Calculated properties

- Y₂SbTe [#160]: HSE06 volume of the conventional unit cell (hexagonal axes, 12 atoms) 357.1 Å³
- Hf3TiS3Se5 [Pm]: PET-MAD-S 1.6+D3(BJ) (machine-learned potential) volume of the unit cell 279.1 Å³, number of formula units Z 1, volume per atom 23.26 Å³
- ScCoAsTe [P3m1]: r2SCAN volume of the unit cell 88.88 Å³, number of atoms in the cell 4
- CaCu5-type GdCo₅: MACE-MPA-0 (machine-learned potential) volume of the conventional unit cell (Z = 1) 83.44 Å³
- EuIn₄ [#12]: PBE unit cell volume 566.8 Å³, number of formula units Z 4, volume per atom 28.34 Å³
- MgSc₂Zr [#123]: PET-MAD-S 1.6 (machine-learned potential) volume of the unit cell 96.13 Å³, number of formula units Z 1
- Zn₁₇In₂ [#166]: r2SCAN cell volume V (hexagonal axes, 57 atoms) 915.4 Å³
- K₂AgF₅ [#123]: LDA unit-cell volume (8 atoms) 129.4 Å³
- FrK₄Br₅ [#71]: PET-MAD-S 1.6 (machine-learned potential) conventional cell volume (20 atoms) 794.9 Å³, volume per atom 39.74 Å³
- La₂OS₂ [#62]: r2SCAN volume of the conventional unit cell (20 atoms) 466.8 Å³
- marcasite iron disulfide: SevenNet-0 (machine-learned potential) cell volume V (6 atoms) 81.36 Å³, volume per atom 13.56 Å³
- scandium disilicate [#14]: r2SCAN conventional cell volume 251.8 Å³, number of atoms in the cell 22, volume per atom 11.45 Å³
- hafnium pyrophosphate [#2]: PBE0 volume of the conventional unit cell (Z = 8) 1157 Å³, volume per atom 14.46 Å³
- half-Heusler LuNiSb [F-43m]: LAK unit-cell volume (Z = 4) 250.7 Å³
- CoNi2Pd2Cu3 [P4mm]: PET-OMat-S (machine-learned potential) volume of the unit cell (Z = 1) 99.16 Å³
- FeCoGa₂ [#12]: r2SCAN+rVV10 (remark: doubtful: it relaxed to a cell whose proportions differ from the given one's by over 8%) unit-cell volume (Z = 2) 96.79 Å³
- YHfN₂ [#166]: r2SCAN unit cell volume (hexagonal axes, Z = 3) 154.6 Å³
- MoTiSiGe3 [C2]: PET-OMAD-S (machine-learned potential) cell volume V 176.7 Å³, number of formula units Z 2
- ScNi2Pt2Zn [Imm2]: PET-OMat-S (machine-learned potential) unit cell volume 179.6 Å³, number of formula units Z 2
- Sc₃Se₂S₂ [#12]: r2SCAN cell volume (14 atoms) 299.1 Å³
- Cm2AsS [R-3m]: r2SCAN unit cell volume (hexagonal axes, 12 atoms) 291.8 Å³
- NaLu3C [P-3m1]: r2SCAN+rVV10 cell volume V 248.0 Å³, number of formula units Z 2
- C5H5NS3 [P-1]: r2SCAN+D3(BJ) volume of the unit cell (Z = 2) 357.1 Å³
- SrMn₂S₄ [#43]: r2SCAN cell volume V 1234 Å³, number of formula units Z 8
- Mn₃Al₅ [#123]: PET-OMat-S (machine-learned potential) cell volume 105.6 Å³, number of formula units Z 1
- TiSiO4 [Cmmm]: PBEsol unit cell volume 109.3 Å³, number of atoms in the cell 12
- Sr₅GeSb₂ [#62]: r2SCAN+rVV10 cell volume V (32 atoms) 1136 Å³, volume per atom 35.51 Å³
- Na₂CoPbO₄ [#12]: PBE cell volume (Z = 2) 200.7 Å³, volume per atom 12.55 Å³
- CsAlC2O6 [R-3]: PBEsol+D3(BJ) cell volume (hexagonal axes, 30 atoms) 381.5 Å³
- Heusler MnRh₂Sn: PW91 volume of the unit cell (16 atoms) 250.5 Å³
- CsCuThTe₃ [#63]: r2SCAN conventional cell volume 893.8 Å³, number of formula units Z 4, volume per atom 37.24 Å³
- MgNi₂Zn₃ [#191]: mBEEF unit cell volume 84.26 Å³, number of formula units Z 1, volume per atom 14.04 Å³